r²SCAN predicts that CuMnP2O7 in P21 (remark: another spin order may be lower) has a magnetic moment per formula unit of 4.00 μB.
r2SCAN+rVV10 gives rhombohedral Ba2LaCu2Si2 in R-3m a magnetic moment per formula unit of 0.00 μB.
r²SCAN predicts that TlCu4S3 in P4/mmm has a magnetic moment per formula unit of 0.00 μB.
r²SCAN predicts that tetragonal MnReO5 in I-4 has a magnetic moment per formula unit of 0.00 μB.